{"compound": "AuIn2", "space_group": "Fm-3m", "system": "(111) surface, slab: large", "method": "the study of adsorption in BEEF-vdW (on RPBE's structures)", "standard deviation σ_BEEF of the binding energy of adsorbed COOH [eV]": 0.18, "standard deviation σ_BEEF of the binding energy of adsorbed HCOO [eV]": 0.33, "spread of the binding energy difference between adsorbed COOH and HCOO across the BEEF-vdW ensemble [eV]": 0.26}